Computed values

[DFT-r2SCAN] Ga2Mg3Rh (Immm, orthorhombic): principal EFG component Vzz at the Rh site = 0.80 ×10²¹ V/m², EFG asymmetry parameter η at the Rh site = 0.20, principal EFG component Vzz at the Ga site = -7.09 ×10²¹ V/m², EFG asymmetry parameter η at the Ga site = 0.02, Ga NQCC (absolute value) = 29.3 MHz, highest Ga NQR frequency = 14.7 MHz